First-principles data

[r²SCAN] D03-ordered Fe3Al, Al-site Pd, 1 in 8: density of states within about 0.4 eV of the Fermi energy = 0.753 states/eV per atom, spin polarization near EF = -57.32 %, total magnetization of the cell = 61.93 Bohr magnetons, largest local magnetic moment (spin contribution) = 2.767 Bohr magnetons
[r²SCAN+rVV10] C20H10O18Sm2 (P-1): me* (12° from [001]) = 3.0 m_e, effective mass of electrons at an angle of 16° to the normal of the (100) plane = 18 m_e, me* at 12° from b = 30 m_e
[HSE] FePd6Sn (P4/mmm): computed Eg = 0.00 eV
[r²SCAN] Ti3SiB4 (P-6m2): formation enthalpy = -0.97 eV per atom
[GGA-PBEsol] Nb4Rh4Sn3Sb (P-43m): formation enthalpy = -0.48 eV per atom
[r²SCAN] K3Mg2AsO6 (C2/m): energy above the hull (EAH) = 217 meV/atom, atomisation energy per atom = 4.18 eV per atom, density = 3.81 g/cm³
[r²SCAN] MoRh3 (Pm-3m): formation enthalpy = -0.20 eV per atom
[r²SCAN+rVV10] InGaGe2Te (Imma), (0 1 1)-oriented surface: surface formation energy = 0.74 J m-2
[r²SCAN] Li4SiSe4 (Cmcm): shortest Si–Se distance = 2.27 Å, shortest Li–Se distance = 2.47 Å
[PBEsol+DMFT] Mg2MoO4 (C2/c): largest paramagnetic-state d-shell local moment at long times = 1.775 Bohr magnetons, largest equal-time local magnetic moment of any d shell = 2.122 Bohr magnetons
[r²SCAN] Ti2Ru3As2 (R3m): shortest Ru–As distance = 2.52 Å, shortest Ti–Ru distance = 2.52 Å
[r²SCAN+SOC] Rb3Ta(O2)4 (I-42m), free carriers (electrons): 600 K Seebeck coefficient when doped to 1e+18 carriers per cubic centimeter = -709 uV/K, 600 K Seebeck coefficient when doped to 1e+19 carriers per cubic centimeter = -511 uV/K, 600 K Seebeck coefficient when doped to 1e+20 carriers per cubic centimeter = -315 uV/K, 600 K Seebeck coefficient when doped to 1e+21 carriers per cubic centimeter = -137 uV/K
[r²SCAN] CaGdAgS3 (C2/m): average spin moment per Gd atom including induced moments = 7 Bohr magnetons
[r²SCAN] Cs2Ba3Bi4 (Pnma): optical dielectric constant calculated with r2SCAN = 9.00
[r²SCAN] Rh2PtZn3 (P-3m1): shortest Rh–Zn distance = 2.57 Å, shortest Pt–Zn distance = 2.60 Å
[OFR2] CaZr4Zn5 (P4/mmm), (1 0 1)-oriented surface, 9.9 Å film: E_vac − EF = 3.66 eV